Calculated properties

ZrVB4 (space group No. 191), 1/1 superlattice; PBEsol+DMFT; electronic specific-heat coefficient γ: 5.064 mJ/(mol K²)
Ni4AgSe8 (space group F-43m), +1.6% uniaxial strain along [111]; PBEsol+DMFT; electronic specific-heat coefficient γ: 24.73 mJ/(mol K²)
Pd3S (space group No. 63); PBEsol+DMFT; electronic specific-heat coefficient γ: 2.032 mJ/(mol K²)
Sc3Co2Zn (space group No. 123); PBEsol+DMFT; electronic specific-heat coefficient γ: 13.446 mJ/(mol K²)
Ni8AgAu (space group No. 10); PBEsol+DMFT; electronic specific-heat coefficient γ: 257.2 mJ/(mol K²)
Zr3Ni2PdAl3 (space group P-62m); PBEsol+DMFT; electronic specific-heat coefficient γ: 9.288 mJ/(mol K²)
Ir4Co5 (space group No. 139); PBEsol+DMFT; electronic specific-heat coefficient γ: 51.147 mJ/(mol K²)
Co3PtN (space group No. 221), (001)-plane biaxial strain: -1%; PBEsol+DMFT; electronic specific-heat coefficient γ: 89.35 mJ/(mol K²)
Ta3Mn2Ag (space group No. 123); PBEsol+DMFT; electronic specific-heat coefficient γ: 11.496 mJ/(mol K²)
NbRh2Co (space group No. 123); PBEsol+DMFT; electronic specific-heat coefficient γ: 8.384 mJ/(mol K²)
NbAuAl (space group No. 187); PBEsol+DMFT; electronic specific-heat coefficient γ: 5.379 mJ/(mol K²)
L12 TiZn3 (space group Pm-3m); PBEsol+DMFT; electronic specific-heat coefficient γ: 10.620 mJ/(mol K²)